Ra2AgBi (space group #225) by DFT-r2SCAN -> total magnetic moment 0.00 μB/formula unit
ZrBeC (space group #187) by DFT-PBEsol -> total magnetic moment 0.00 μB/formula unit
BaTaNbO6 (space group #143) by r2SCANh -> total magnetic moment 0.00 μB/formula unit
Li2BrCl (space group #115) by DFT-PBE -> total magnetic moment 0.00 μB/formula unit